* Li2CAs2 [I4/mmm]: DFT (PBEsol) (remark: doubtful) static relative permittivity 19.8